Calculations on MgZnB24C4 [Imm2] (temperature: 300) with Boltzmann equation in r2SCAN yield a mean lattice thermal conductivity in r2SCAN at 300 K of 16.7 W/(m K), a lattice thermal conductivity in its worst direction at 300 K by the Boltzmann equation in r2SCAN of 8.74 W/(m K), a ratio of the best direction's lattice thermal conductivity to the worst's at 300 K by the Boltzmann equation in r2SCAN of 2.63, a mean width of the phonons, as a share of their frequency, at 300 K by the Boltzmann equation in r2SCAN of 1.36 % and a share of the lattice thermal conductivity that is tunnelling between modes at 300 K by the Boltzmann equation in r2SCAN of 3.42 %.

With Boltzmann equation in r2SCAN, we obtain for ZrCoAs [F-43m] (temperature: 300) a mean lattice thermal conductivity in r2SCAN at 300 K of 23.4 W/(m K), a lattice thermal conductivity in its worst direction at 300 K by the Boltzmann equation in r2SCAN of 23.39 W/(m K), a ratio of the best direction's lattice thermal conductivity to the worst's at 300 K by the Boltzmann equation in r2SCAN of 1.00, a mean width of the phonons, as a share of their frequency, at 300 K by the Boltzmann equation in r2SCAN of 0.43 % and a share of the lattice thermal conductivity that is tunnelling between modes at 300 K by the Boltzmann equation in r2SCAN of 0.45 %.